First-principles data

CaMg$_{4}$Ir (space group Cmcm, #63) by r²SCAN => intermediate-to-maximum principal plasma frequency ratio 0.91, solar-weighted absorptance of a planar surface 26 %, light transmittance τ$_{v}$ of a layer of thickness 10 nm under daylight illumination 35 %, localised surface plasmon Q factor (−ε$_{1}$/ε$_{2}$) for 633 nm light 1.24, power reflection coefficient at 633 nm 74 %, absolute reflectance anisotropy between polarizations at 633 nm 2 points
Sc$_{6}$RhTe$_{2}$ (space group P-62m, #189) by r²SCAN => intermediate-to-maximum principal plasma frequency ratio 0.54, solar-weighted absorptance of a planar surface 48 %, light transmittance τ$_{v}$ of a layer of thickness 200 nm under daylight illumination 0.00 %, localised surface plasmon Q factor (−ε$_{1}$/ε$_{2}$) for 555 nm light 0.00, power reflection coefficient at 555 nm 42 %, absolute reflectance anisotropy between polarizations at 555 nm 1 points